- orthorhombic La₃Ni₄As₄ (space group Immm, no. 71): DFT-r2SCAN Re εr at 633 nm wavelength 3.8, imaginary dielectric function ε2(633 nm) 13
- monoclinic La₃Ga₄Al₂ (space group C2/m, no. 12): DFT-r2SCAN Re εr at 633 nm wavelength 4.0, imaginary dielectric function ε2(633 nm) 15
- cubic Ba₃BiO (space group Pm3̄m, no. 221): r2SCAN+rVV10 Re εr at 633 nm wavelength 5.4, imaginary dielectric function ε2(633 nm) 1.2
- hexagonal SmPdP (space group P6₃/mmc, no. 194): DFT-r2SCAN Re εr at 633 nm wavelength 7.9, imaginary dielectric function ε2(633 nm) 18
- tetragonal RhPt₂Zn (space group P4/mmm, no. 123): DFT-r2SCAN Re εr at 633 nm wavelength -19, imaginary dielectric function ε2(633 nm) 19
- cubic LaScGa₂ (space group Fm3̄m, no. 225): DFT-r2SCAN Re εr at 633 nm wavelength -4.7, imaginary dielectric function ε2(633 nm) 27
- monoclinic Pt₈Zn₂Ga (space group C2/m, no. 12): DFT-r2SCAN Re εr at 633 nm wavelength -8.3, imaginary dielectric function ε2(633 nm) 28
- monoclinic YPt₂In (space group P2₁/m, no. 11): DFT-r2SCAN Re εr at 633 nm wavelength -3.5, imaginary dielectric function ε2(633 nm) 19
- rhombohedral La₄Y₃MgTe₈ (space group R3̄m, no. 166): r2SCAN+rVV10 Re εr at 633 nm wavelength 0.10, imaginary dielectric function ε2(633 nm) 4.1
- La3Ir2Si3 (space group Cmcm): DFT-r2SCAN Re εr at 633 nm wavelength 3.9, imaginary dielectric function ε2(633 nm) 16
- monoclinic Y₃Ag₂Zn₂ (space group C2/m, no. 12): DFT-r2SCAN Re εr at 633 nm wavelength -2.3, imaginary dielectric function ε2(633 nm) 15
- orthorhombic Ta₃Pd₂Pt₂ (space group Cmmm, no. 65): DFT-r2SCAN Re εr at 633 nm wavelength -5.6, imaginary dielectric function ε2(633 nm) 25